We ran DFT (PBE) on Ga4P2AsSb (R3m, No. 160) and found that its unit cell volume (hexagonal axes) is 570.1 Å³ and its number of formula units Z is 3.
We ran r²SCAN+D4 on SbOF (Ama2) and found that its unit cell volume is 198.7 Å³ and its number of formula units Z is 4.